Computed values

Crystal  Space group  Case  Method  Remark  Result
Ga4Ir2LaRu  R-3m  -  r²SCAN  -  wavelength of the dip in reflectivity 560 nm; reflectivity at the bottom of the spectral dip 44 %
Br6CuHfLi  R3  +0.75% shear strain between [1-100] and [0001]  rVV10  -  frequency of the lowest Γ-point optical mode (negative values denote imaginary frequencies) 47.97 cm⁻¹
CClLaN2  P21/m  missing Cl atom (v_Cl)  r2SCAN with HSE06 band edges  -  zero-phonon line for hole capture in charge state 0 3.67 eV; Franck-Condon shift dFC for capture of a hole by a center of charge 0 0.69 eV; mean phonon energy of the q → q + 1 hole-capture transition with q = 0 39 meV; HR factor S, lower limit (h⁺ capture, charge state 0) 17.8; classical barrier for nonradiative hole capture in charge state 0 3.20 eV; PL band maximum ħω_max for radiative capture of a VBM hole in charge state 0 2.98 eV
F6NbSr  R-3m  -  r²SCAN  -  VB effective density of states at 300 K 2.6e+21 cm⁻³
P substituting for Si at the Mo(110)/4H-SiC(0001) interface  -  1.22×10¹⁴ per cm²  r²SCAN  the reference site may not be converged; a lone dopant may differ; an idealized interface; this method failed its lab check on Si and Ge  E_interface − E_bulk(4H-SiC) of the dopant -1.92 eV
La2O6W  P212121  -  HSE06  -  calculated minimum vertical gap between the valence and conduction bands 4.71 eV; calculated band-gap energy (incl. SOC) 4.66 eV; calculated minimum direct band gap with spin-orbit coupling 4.66 eV
ZnBeSe2  P3m1  at 600 K  r²SCAN  -  lattice thermal conductivity 9.8 W m⁻¹ K⁻¹; κL (isotopically pure) 10 W m⁻¹ K⁻¹; phonon thermal conductivity for a grain size of 100 nm 5.8 W m⁻¹ K⁻¹; lattice heat diffusivity 4.9 mm²/s; isochoric heat capacity Cv 2.01 MJ/(m³ K); Cv-weighted anharmonic phonon linewidth as % of frequency 2.0
C16H22N10O10  P-1  -  r2SCAN+rVV10  -  m*_DOS (electrons) 14 m_e; effective density of states at the conduction band edge at 300 K 1.4e+21 cm⁻³; energy of the next conduction band above the lowest one 0.10 eV; effective hole mass 44 m_e; effective hole mass for density of states calculations 19 m_e; VB effective density of states at 300 K 2.1e+21 cm⁻³